First-principles data

Tl₂RhS₃ in P2₁/m, no. 11 by hybrid DFT (HSE06) => theoretical band gap in the presence of spin-orbit coupling 0.00 eV